Crystal	Space group	Theory	Unit-cell volume (16 atoms) [Å³]
BiAuOSe	Cmme	SevenNet-l3i5 (machine-learned potential)	317.9